First-principles data

Task: estimate the PBE+D3(BJ) result for a nanosheet of ordered W0.5Mo0.5Te2 in Pmn2_1 (N = 2 layers).
Answer: energy of cleavage 0.6 J/m2

Task: estimate the r2SCAN+D3(BJ) result for a nanosheet of ordered Sb2Se1.5Te1.5 in Cm (N = 3 layers).
Answer: energy of cleavage 0.3 J/m2

Task: estimate the PET-OMAD-S+D3(BJ) (machine-learned potential) result for a sheet of Sb2Se3 in Pnma (1 layer).
Answer: energy of cleavage 0.9 J/m2

Task: estimate the optB88-vdW result for a nanosheet of ordered WS1.5Se0.5 in Cm (N = 2 layers).
Answer: energy of cleavage 0.5 J/m2

Task: estimate the PBE+D3(BJ) result for a sheet of GeAsSe in Pnna (2 layers).
Answer: energy of cleavage 0.4 J/m2

Q: What does SevenNet-0+D3(BJ) (machine-learned potential) give for a nanosheet of LuTlAsCl in R3m (1L nanosheet)?
A: The energy of cleavage is 0.3 J/m2.

Q: What does rev-vdW-DF2 give for a nanosheet of SnSb2Te4 in R-3m (1L nanosheet)?
A: The energy of cleavage is 0.3 J/m2.

Q: What does PBE+D3(BJ) give for a nanosheet of 1T-SnSSe (N = 4 layers)?
A: The energy of cleavage is 0.4 J/m2.

Task: estimate the PBE+D3(BJ) result for a nanosheet of 3R-niobium disulfide (1L nanosheet).
Answer: energy of cleavage 0.5 J/m2

Task: estimate the PBE+D3(BJ) result for a nanosheet of CdI2-type magnesium bromide (N = 3 layers).
Answer: energy of cleavage 0.2 J/m2

Task: estimate the r2SCAN+D3(BJ) result for a nanosheet of InGa5Te6 in Cm (1L nanosheet).
Answer: energy of cleavage 0.2 J/m2

Task: estimate the MACE-MPA-0+D3(BJ) (machine-learned potential) result for a nanosheet of niobium pentoxide (Nb2O5) in P2_1/m (N = 2 layers).
Answer: energy of cleavage 0.5 J/m2

Q: What does PET-OMAD-S+D3(BJ) (machine-learned potential) give for a nanosheet of PbSnI6 in R3 (1L nanosheet)?
A: The energy of cleavage is 0.4 J/m2.

Q: What does r2SCAN+D3(BJ) give for a sheet of β-GaSe in P63/mmc (3 layers)?
A: The energy of cleavage is 0.3 J/m2.

Q: What does PBE+D3(BJ) give for a sheet of Bi2InSbTe6 in Cm (2 layers)?
A: The energy of cleavage is 0.5 J/m2.

Q: What does SevenNet-l3i5+D3(BJ) (machine-learned potential) give for a sheet of In2TeSe in P63mc (2 layers)?
A: The energy of cleavage is 0.3 J/m2.

Task: estimate the PBEsol+D3(BJ) result for a nanosheet of ordered Cd0.5Zn0.5Cl2 in C2/m (N = 2 layers).
Answer: energy of cleavage 0.4 J/m2

Task: estimate the PBE+D3(BJ) result for a nanosheet of ordered GaTe0.5Se0.5 in P6_3mc (N = 3 layers).
Answer: energy of cleavage 0.3 J/m2

Task: estimate the PET-OMAD-S+D3(BJ) (machine-learned potential) result for a nanosheet of tetradymite-type Sb2SeTe2 (N = 2 layers).
Answer: energy of cleavage 0.7 J/m2

Q: What does r2SCAN+rVV10 give for a sheet of C in Fmmm (1 layer)?
A: The energy of cleavage is 0.4 J/m2.

Task: estimate the PBE+D3(BJ) result for a sheet of skippenite (Bi2Se2Te) in R-3m (3 layers).
Answer: energy of cleavage 0.4 J/m2

Q: What does PBE+D3(BJ) give for a nanosheet of MnBi2Te4 in R-3m (N = 2 layers) (remark: not the ground state)?
A: The energy of cleavage is 0.4 J/m2.

Task: estimate the RPBE+D3 result for a nanosheet of GeSSe in P3m1 (N = 3 layers).
Answer: energy of cleavage 0.3 J/m2

Q: What does PBE+D3(BJ) give for a nanosheet of ordered WS0.5Se1.5 in C2/m (1L nanosheet)?
A: The energy of cleavage is 0.6 J/m2.